Mg4TiPt5 (space group P4/mmm)
functional: r2SCAN meta-GGA
interband ε2 (3 eV): 12
interband ε2 (5 eV): 7.2

trigonal Pt2PuBaAs2 (space group #164)
functional: r2SCAN meta-GGA
theoretical band gap with spin-orbit coupling: 0.00 eV

monoclinic Ir2Tb2Ge (space group #15)
functional: r2SCAN meta-GGA
density: 12.81 g/cm³
energy above competing phases: 3 meV/atom
states at Fermi level: 0.61 per eV per atom

tetragonal ZnCs3Cl5 (space group #140)
functional: r2SCAN+rVV10
distance to the next valence band: 0.00 eV

tetragonal ordered SnS0.4Se0.6 (space group #139)
functional: r2SCAN meta-GGA
lowest optical phonon at the zone centre (negative if imaginary): -87.58 cm⁻¹

triclinic PdNb3Ti2 (space group #2)
functional: r2SCAN meta-GGA
resistivity times mean free path along worst axis: 20.0 ×10⁻¹⁶ Ω m²
spin polarisation of current: -1 %

tetragonal Al2IrMo3Ta2 (space group #99)
functional: HSE06 hybrid DFT
theoretical band gap: 0.0 eV

Zr6Co2Ru (space group Immm)
functional: r2SCAN meta-GGA
formation energy: -0.2 eV/atom

monoclinic Mo5W (space group #12)
functional: r2SCAN meta-GGA
states at the Fermi level per eV per atom of its element (W 5d): 0.39
states at the Fermi level per eV per atom of its element (Mo 4d): 0.46

orthorhombic gallium orthoarsenate (GaAsO4) (space group #20), at 600 K
functional: r2SCAN meta-GGA
isochoric heat capacity: 2.50 MJ/(m³ K)

tetragonal Mg6SrSi2 (space group #123)
functional: r2SCAN meta-GGA
resistivity times mean free path along worst axis: 20.5 ×10⁻¹⁶ Ω m²

Ca5AgAl2 (space group I4/mcm)
functional: r2SCAN meta-GGA
absorption of a small sphere in water (400 to 700 nm): 52 μm²/μm³
absorption of a small sphere in water (700 to 1350 nm): 5.5 μm²/μm³

monoclinic CeRaBr4 (space group #15)
functional: HSE06 hybrid DFT
sizes of the largest moments within atomic spheres (Ce): 1.04 μB

monoclinic Y5SbSe5 (space group #12)
functional: r2SCAN+rVV10
interband ε2 (3 eV): 3.6
interband ε2 (5 eV): 7.4

Y3Cu2Au (space group P4/mmm)
functional: r2SCAN meta-GGA
remark: metallic, and in good metals electrons carry most of the heat
electronic thermal conductivity by Wiedemann Franz at 300 K: 29 W/(m K)
bulk over shear modulus: 2.24
longitudinal sound speed: 4.12 km/s
transverse sound speed: 2.18 km/s
mean sound speed: 2.44 km/s
Debye temperature: 260 K
minimum lattice thermal conductivity: 0.61 W/(m K)

orthorhombic InCa2N (space group #63)
functional: r2SCAN meta-GGA
highest phonon energy: 62 meV

hexagonal AlPtMn (space group #194)
functional: r2SCAN meta-GGA
states at the Fermi level: 0.31 per eV per atom

tetragonal AgNa3K4O4 (space group #121)
functional: GGA-PBEsol
volume: 16 Å³/atom

Tl2Pb2TeO6 (space group C2/m)
functional: HSE06 hybrid DFT
theoretical least direct gap: 2.60 eV
theoretical band gap with spin-orbit coupling: 2.43 eV
theoretical least direct gap with spin-orbit coupling: 2.43 eV

BaSrAg2Sb2 (space group P-3m1)
functional: r2SCAN+rVV10
bulk over shear modulus: 1.52
longitudinal sound speed: 3.74 km/s
transverse sound speed: 2.21 km/s
mean sound speed: 2.45 km/s
Debye temperature: 236 K
minimum lattice thermal conductivity: 0.48 W/(m K)

tetragonal ZnPd4Sr2Si3 (space group #115)
functional: r2SCAN meta-GGA
shear modulus: 32.7 GPa
Young's modulus: 88.6 GPa
Poisson ratio: 0.36
density: 6.65 g/cm³
hydrostatic bulk modulus: 102 GPa
universal anisotropy index: 0.87

Sr5Ti2N6 (space group C2/c), S on N's site, site 8f at 0.21 0.1 0.43
functional: r2SCAN with HSE06 band edges
remark: further charges may be stable
unpaired electrons (charge +1): 0.00
unpaired electrons (charge 0): 1

orthorhombic AlIn2Zn6As3Se6 (space group #44)
functional: r2SCAN meta-GGA
magnetic moment: 0.0 μB/atom

Sr2SnSb4 (space group P-4m2)
functional: r2SCAN+rVV10
reflectance (450 nm): 43 %
reflectance (550 nm): 31 %
reflectance (633 nm): 35 %
reflectance (650 nm): 36 %